Computed values

With r2SCAN + spin-orbit coupling, we obtain for holes in the valence band of SnMg<sub>2</sub>SiAs<sub>4</sub> (I-4, No. 82) a Seebeck coefficient at 300 K (doping 1e+18 per cm³) of 502 μV/K, a Seebeck coefficient at 300 K (doping 1e+19 per cm³) of 314 μV/K, a Seebeck coefficient at 300 K (doping 1e+20 per cm³) of 161 μV/K and a Seebeck coefficient at 300 K (doping 1e+21 per cm³) of 59 μV/K.
Calculations on holes in the valence band of Cd<sub>2</sub>HgS<sub>3</sub> (Cc, No. 9) with r2SCAN + spin-orbit coupling (remark: The undoped crystal's own electrons and holes change the coefficient by 10 μV/K or more up to 10¹⁸ per cm³ at 900 K, and the second set's often at heavier doping and lower temperature too. Those values hang on the gap, and on giving electrons and holes the same relaxation time. r2SCAN usually makes a gap too narrow. HSE06 gives these bands a gap of 1.51 eV) yield a Seebeck coefficient at 300 K (doping 1e+18 per cm³) of 592 μV/K, a Seebeck coefficient at 300 K (doping 1e+19 per cm³) of 394 μV/K, a Seebeck coefficient at 300 K (doping 1e+20 per cm³) of 204 μV/K and a Seebeck coefficient at 300 K (doping 1e+21 per cm³) of 63 μV/K.
Calculations on holes in cubic CsSnCl3 (Pm-3m) with r2SCAN + spin-orbit coupling (remark: The undoped crystal's own electrons and holes change the coefficient by 10 μV/K or more up to 10¹⁸ per cm³ at 900 K, and the second set's often at heavier doping and lower temperature too. Those values hang on the gap, and on giving electrons and holes the same relaxation time. r2SCAN usually makes a gap too narrow. HSE06 gives these bands a gap of 0.81 eV) yield a Seebeck coefficient at 300 K (doping 1e+18 per cm³) of 180 μV/K and a Seebeck coefficient at 300 K (doping 1e+19 per cm³) of 60 μV/K.
Calculations on holes in the valence band of CaAl2Si2-type Mg<sub>2</sub>BaAs<sub>2</sub> with r2SCAN + spin-orbit coupling yield a Seebeck coefficient at 300 K (doping 1e+18 per cm³) of 492 μV/K, a Seebeck coefficient at 300 K (doping 1e+19 per cm³) of 301 μV/K, a Seebeck coefficient at 300 K (doping 1e+20 per cm³) of 137 μV/K and a Seebeck coefficient at 300 K (doping 1e+21 per cm³) of 50 μV/K.
With HSE06 + spin-orbit coupling, we obtain for holes in the valence band of Bi<sub>3</sub>SbS<sub>6</sub> (P2<sub>1</sub>/m, No. 11) a Seebeck coefficient at 300 K (doping 1e+18 per cm³) of 603 μV/K, a Seebeck coefficient at 300 K (doping 1e+19 per cm³) of 405 μV/K, a Seebeck coefficient at 300 K (doping 1e+20 per cm³) of 216 μV/K and a Seebeck coefficient at 300 K (doping 1e+21 per cm³) of 70 μV/K.
With r2SCAN + spin-orbit coupling, we obtain for holes in La2Hf2O5S2 (I4/mmm) a Seebeck coefficient at 300 K (doping 1e+18 per cm³) of 510 μV/K, a Seebeck coefficient at 300 K (doping 1e+19 per cm³) of 314 μV/K, a Seebeck coefficient at 300 K (doping 1e+20 per cm³) of 141 μV/K and a Seebeck coefficient at 300 K (doping 1e+21 per cm³) of 48 μV/K.
Calculations on holes in the valence band of BiPtSc (F-43m, No. 216) with r2SCAN + spin-orbit coupling (remark: The undoped crystal's own electrons and holes change the coefficient by 10 μV/K or more up to 10¹⁹ per cm³ at 300 K, up to 10²⁰ at 600 K and up to 10²⁰ at 900 K, and the second set's often at heavier doping and lower temperature too. Those values, of which some even have their sign reversed, hang on the gap, and on giving electrons and holes the same relaxation time. HSE06 gives these bands no gap) yield a Seebeck coefficient at 300 K (doping 1e+18 per cm³) of 17 μV/K, a Seebeck coefficient at 300 K (doping 1e+19 per cm³) of 104 μV/K, a Seebeck coefficient at 300 K (doping 1e+20 per cm³) of 75 μV/K and a Seebeck coefficient at 300 K (doping 1e+21 per cm³) of 24 μV/K.
Calculations on holes in LiSbS2 (C2/c) with HSE06 + spin-orbit coupling yield a Seebeck coefficient at 300 K (doping 1e+18 per cm³) of 342 μV/K, a Seebeck coefficient at 300 K (doping 1e+19 per cm³) of 159 μV/K and a Seebeck coefficient at 300 K (doping 1e+20 per cm³) of 48 μV/K.
Calculations on conduction electrons in Y<sub>7</sub>LuO<sub>12</sub> (I2<sub>1</sub>2<sub>1</sub>2<sub>1</sub>, No. 24) with HSE06 + spin-orbit coupling yield a Seebeck coefficient at 300 K (doping 1e+18 per cm³) of -409 μV/K, a Seebeck coefficient at 300 K (doping 1e+19 per cm³) of -218 μV/K and a Seebeck coefficient at 300 K (doping 1e+20 per cm³) of -70 μV/K.
Calculations on conduction electrons in Pb<sub>2</sub>NaIO<sub>6</sub> (P2<sub>1</sub>/c, No. 14) with HSE06 + spin-orbit coupling yield a Seebeck coefficient at 300 K (doping 1e+18 per cm³) of -478 μV/K, a Seebeck coefficient at 300 K (doping 1e+19 per cm³) of -283 μV/K, a Seebeck coefficient at 300 K (doping 1e+20 per cm³) of -115 μV/K and a Seebeck coefficient at 300 K (doping 1e+21 per cm³) of -42 μV/K.
With r2SCAN + spin-orbit coupling, we obtain for conduction electrons in PtK<sub>3</sub>H<sub>5</sub> (P4/mbm, No. 127) a Seebeck coefficient at 300 K (doping 1e+18 per cm³) of -648 μV/K, a Seebeck coefficient at 300 K (doping 1e+19 per cm³) of -450 μV/K, a Seebeck coefficient at 300 K (doping 1e+20 per cm³) of -256 μV/K and a Seebeck coefficient at 300 K (doping 1e+21 per cm³) of -82 μV/K.
With HSE06 + spin-orbit coupling, we obtain for conduction electrons in Sb<sub>2</sub>O<sub>6</sub>S (P2<sub>1</sub>2<sub>1</sub>2, No. 18) a Seebeck coefficient at 300 K (doping 1e+18 per cm³) of -582 μV/K, a Seebeck coefficient at 300 K (doping 1e+19 per cm³) of -386 μV/K, a Seebeck coefficient at 300 K (doping 1e+20 per cm³) of -203 μV/K and a Seebeck coefficient at 300 K (doping 1e+21 per cm³) of -86 μV/K.
Calculations on conduction electrons in GeSe (R-3m, No. 166) with r2SCAN + spin-orbit coupling (remark: The undoped crystal's own electrons and holes change the coefficient by 10 μV/K or more up to 10¹⁹ per cm³ at 300 K, up to 10²⁰ at 600 K and up to 10²⁰ at 900 K, and the second set's often at heavier doping and lower temperature too. Those values hang on the gap, and on giving electrons and holes the same relaxation time. r2SCAN usually makes a gap too narrow. HSE06 gives these bands a gap of 0.19 eV) yield a Seebeck coefficient at 300 K (doping 1e+18 per cm³) of -115 μV/K, a Seebeck coefficient at 300 K (doping 1e+19 per cm³) of -187 μV/K, a Seebeck coefficient at 300 K (doping 1e+20 per cm³) of -144 μV/K and a Seebeck coefficient at 300 K (doping 1e+21 per cm³) of -39 μV/K.
With HSE06 + spin-orbit coupling, we obtain for conduction electrons in K<sub>2</sub>O<sub>2</sub> (Cmce, No. 64) a Seebeck coefficient at 300 K (doping 1e+18 per cm³) of -574 μV/K, a Seebeck coefficient at 300 K (doping 1e+19 per cm³) of -377 μV/K, a Seebeck coefficient at 300 K (doping 1e+20 per cm³) of -190 μV/K and a Seebeck coefficient at 300 K (doping 1e+21 per cm³) of -51 μV/K.
Calculations on conduction electrons in CdCu<sub>2</sub>SiS<sub>4</sub> (I-42m, No. 121) with HSE06 + spin-orbit coupling yield a Seebeck coefficient at 300 K (doping 1e+18 per cm³) of -305 μV/K, a Seebeck coefficient at 300 K (doping 1e+19 per cm³) of -130 μV/K and a Seebeck coefficient at 300 K (doping 1e+20 per cm³) of -35 μV/K.
Calculations on holes in CaPtGe2 (Immm) with HSE06 + spin-orbit coupling yield a Seebeck coefficient at 300 K (doping 1e+18 per cm³) of -3 μV/K, a Seebeck coefficient at 300 K (doping 1e+19 per cm³) of -3 μV/K, a Seebeck coefficient at 300 K (doping 1e+20 per cm³) of -4 μV/K and a Seebeck coefficient at 300 K (doping 1e+21 per cm³) of -6 μV/K.